First-principles data

Within r²SCAN+rVV10 with HSE06 band edges, a SrP(10-10)/tetragonal BaTiO3(100) junction is found to have a valence-band offset (SrP minus BaTiO3) of 3.19 eV and a conduction-band offset (SrP minus BaTiO3) of 1.04 eV.

Within r²SCAN+rVV10, the neutral point defect Pd(i) in IrPd3Ni4Si8 (space group Cm) (32-atom supercell, elemental reference states) (remark: doubtful: it includes the strain energy of another functional's geometry) is found to have an E_form of 0.11 eV.

Pb4SnSe2Te3 (space group R-3m) was studied in PBEsol, where its volume per atom equals 30.9 Å^3/atom.

NiRhF6 (space group R-3) was studied in GW (G0W0@r²SCAN), where its absolute energy difference between the majority- and minority-spin VBMs equals 0.45 eV, its absolute energy difference between the majority- and minority-spin CBMs equals 2.38 eV, its quasiparticle weight at the valence band maximum equals 0.57 and its renormalisation factor Z at the conduction-band minimum equals 0.62.

YSe2 (space group Immm) was studied in r²SCAN+rVV10 shifted to the HSE06 gap, where its calculated E_onset − Eg equals 0.77 eV, its optical absorption edge at 10 μm⁻¹ (direct transitions only) equals 3.35 eV, its direct optical absorption coefficient α at λ = 589 nm equals 1.9 per μm and its ideal solar cell efficiency for a 0.5 μm thick absorber with direct absorption only equals 12.9 %.

Ag16MgCd7Si8S32 (space group Cm) was studied in r²SCANh, where its formation energy equals -0.64 eV per atom.

CaMnCoC2 (space group I-4m2) was studied in r2SCAN, where its worst-axis ρ0λ equals 26.3 ×10⁻¹⁶ Ω m².

Within HSE06, AuAsTe4 (space group C2/m) is found to have a calculated bandgap of 0.00 eV.

Within r²SCAN+rVV10, C5H8CuO5 (space group P21/c) is found to have an in-plane electron effective mass of 13 m0, an electron DOS mass mde of 11 m0, a conduction band effective density of states Nc at room temperature of 8.6e+20 cm^-3, a separation between the lowest conduction band and the next one of the same spin of 0.00 eV, an energy of the opposite-spin conduction band minimum above the CBM of 2.39 eV and a mh of 49 m0.

Within r²SCAN+rVV10, Fm-3m Au(110) on P-3m1 MgI2(0001) is found to have a d_min (film–substrate) of 3.07 Å and an interfacial dipole of 1.15 eV.

TaWGe (space group P-62m) was studied in r2SCAN, where its bulk modulus equals 244 GPa.

Within r2SCAN, TaRu4Ga3 (space group I4/mmm) is found to have a worst-axis ρ0λ of 13.1 ×10⁻¹⁶ Ω m².

Sr2Pt4Ga3Al (space group P-4m2) (uniaxial [001] strain of +2%, laterally clamped) was studied in r2SCAN, where its density of states within about 0.2 eV of the Fermi energy equals 0.464 states/eV per atom, its energy difference ΔE with respect to the unstrained lattice equals 2.920 meV/atom and its applied uniaxial stress (σ > 0 for tension) equals 2.677 GPa.

Within r²SCAN with spin–orbit coupling, holes in Ba2Si3O8 (space group P21) (remark: The holes are so heavy that they may hop rather than move in bands, which the calculation assumes) is found to have a thermoelectric power at room temperature and a carrier density of 1e+18 cm⁻³ of 713 uV/K, a thermoelectric power at room temperature and a carrier density of 1e+19 cm⁻³ of 515 uV/K, a thermoelectric power at room temperature and a carrier density of 1e+20 cm⁻³ of 317 uV/K and a thermoelectric power at room temperature and a carrier density of 1e+21 cm⁻³ of 125 uV/K.

LaFe2Al5 (space group Immm) was studied in r2SCAN, where its bulk modulus equals 85 GPa.

Within r2SCAN, ZnCN2 (space group I-4m2) is found to have a ρ of 3.369 g/cm3, a mean NN distance of 1.417 Å, a length of lattice vector a of 3.351 Å, a c-axis length of 9.253 Å and a mean distance between the zinc site and the 4 closest atoms of 1.999 Å.

Sc3IrSi3 (space group C2/m) was studied in r2SCAN, where its wavelength of the reflectance dip equals 560 nm and its minimum reflectance of the dip equals 41 %.

Within r²SCAN+rVV10, Hg4MnSe5 (space group I-4) is found to have an unsigned on-site spin magnetic moment (Mn, w/ SOC) of 4.23 Bohr magnetons.

Within r2SCAN, Ga2Al2Te3SSe2 (space group P1) is found to have a hole conductivity effective mass (directional harmonic mean) of 0.835 m0, a frequency of the highest optical mode at Γ in the computed cell of 459.1 cm⁻¹ and a formation energy referenced to the Cm phases of GaAlS2Se and GaAlTe2Se of 12.39 meV/atom.

Within r2SCAN, Fr2RbGdF6 (space group Fm-3m) is found to have an effective density of states in the valence band at room temperature of 3.4e+21 cm^-3, a valence-band separation Ev1 − Ev2 within the VBM spin channel of 0.00 eV and an energy separation between the spin-up and spin-down valence-band maxima of 0.91 eV.

Within r2SCAN, Co2Ni3 (space group R-3m) is found to have a spectral reflectance R(λ) at 450 nm of 65 %, a spectral reflectance R(λ) at 550 nm of 63 %, a spectral reflectance R(λ) at 633 nm of 66 % and a spectral reflectance R(λ) at 650 nm of 67 %.

Au(HF2)F4 (space group C2) was studied in HSE06, where its calculated direct band gap equals 3.68 eV, its calculated band-gap energy (incl. SOC) equals 3.59 eV and its calculated lowest direct bandgap including spin-orbit interaction equals 3.66 eV.

Within r²SCAN+rVV10, OsCl3 (space group R-3m) is found to have an E_hull of 39 meV/atom, a cohesive energy of 3.73 eV per atom, a ρ of 5.03 g/cm3 and a formation energy with SOC of -0.602 eV per atom. In experiments on OsCl3 (phase not stated), the density is 5.3 g/cm³ and the formation enthalpy is -190.4 kJ/mol (298 K).

V4Co4SiGe3 (space group P-43m) was studied in revM11, where its calculated smallest direct gap equals 6.336 eV.